According to r²SCAN+rVV10, rhombohedral sodium thallium silver chloride (NaTlAg2Cl6) (space group R3, No. 146) has an energy above hull of 8 meV/atom, a cohesive energy of 2.84 eV/atom, a density of 4.48 g/cm³ and a formation energy with spin-orbit coupling of -1.057 eV/atom.
According to r²SCAN, monoclinic sodium nickel manganese selenide (NaNiMnSe3) (space group P21/m, No. 11) has an energy of formation of -0.7 eV/atom.